Computed values

1. Sn3Si6C (Imm2, orthorhombic), P = 2 GPa: r²SCAN longest distance from Sn to its first shell of neighbours 2.548 Å, change in volume -2.310 %